Calculated properties

When HgCd3GeTe6 [C2] is calculated with HSE06, the cell volume (Z = 2) is 776.2 Å³.

When bcc Fe [Im-3m] is calculated with PBEsol, the cell volume V (2 atoms) is 21.61 Å³ and the volume per atom is 10.80 Å³.

When tetragonal Sn2CaSrN4 [No. 99] is calculated with r²SCAN, the cell volume is 129.3 Å³ and the number of formula units Z is 1.

We ran PBEsol on tetragonal OsTa2Si [No. 86] and found that its unit cell volume is 497.3 Å³ and its number of atoms in the cell is 32.

When B2 PdCu [Pm-3m] is calculated with LAK, the cell volume V is 28.56 Å³, the number of atoms in the cell is 2 and the volume per atom is 14.28 Å³.

We ran r²SCAN+U on LiCrPO4 [P21/m] and found that its unit-cell volume (Z = 2) is 146.7 Å³.

When rhombohedral Nb4ZnMgLiN7 [No. 160] is calculated with r²SCAN, the conventional cell volume (hexagonal axes) is 441.0 Å³ and the number of formula units Z is 3.

We ran PBE on rhombohedral TiScN2 [No. 166] and found that its conventional cell volume (hexagonal axes, 12 atoms) is 124.8 Å³.

We ran r²SCAN on monoclinic Tl7Pd4Ba3 [No. 12] and found that its volume of the conventional unit cell (28 atoms) is 751.5 Å³.

When Cd3ZnS3Se [Amm2] is calculated with r²SCAN, the unit-cell volume is 395.8 Å³ and the number of atoms in the cell is 16.

We ran SOGGA on trigonal Nb5Ta [No. 164] and found that its conventional cell volume (6 atoms) is 104.6 Å³.

When B19 PtV is calculated with MACE-MPA-0 (machine-learned potential), the unit-cell volume (Z = 2) is 57.27 Å³.